formula; space group; functional; result
monoclinic zirconium oxide; P21/c; PET-OMat-S (machine-learned potential); "unit cell volume 144.5 Å³; number of formula units Z 4"
Na2Mg3Pb2; Pmma; r²SCAN; "unit cell volume 399.4 Å³; number of atoms in the cell 14"
ZrLiGe; I4/mmm; OFR2; unit cell volume (12 atoms) 210.2 Å³
CsH; P6/mmm; r²SCAN+rVV10; unit cell volume (6 atoms) 195.3 Å³